With DFT-r2SCAN, we obtain for MnAuSn2 (P-3m1, trigonal) a volume-normalised absorption cross-section of a small spherical particle in water over 400–700 nm of 13 μm²/μm³ and a volume-normalised absorption cross-section of a small spherical particle in water over 700–1350 nm of 3.3 μm²/μm³.
Calculations on Y4Ga2Sn5 (P2/m, monoclinic) with DFT-r2SCAN yield a volume-normalised absorption cross-section of a small spherical particle in water over 400–700 nm of 14 μm²/μm³ and a volume-normalised absorption cross-section of a small spherical particle in water over 700–1350 nm of 3.9 μm²/μm³.